Calculated properties

[PBE0] HfZrO4 in Pc, Ga on Hf's site next to La on Hf's site, an ordered alloy: pair binding energy (positive if bound) for (Ga_{Hf}-La_{Hf})′′ formed from Ga_{Hf}′ + La_{Hf}′ = 0.12 eV
[HSE06] cubic SeZn, defect pair of a Li-for-Zn substitution and a Se-site vacancy: pair binding energy (positive if bound) for (Li_{Zn}-V_{Se})• formed from Li_{Zn}′ + V_{Se}•• = 0.99 eV, pair binding energy (positive if bound) for (Li_{Zn}-V_{Se})′ formed from Li_{Zn}′ + V_{Se}× = 0.44 eV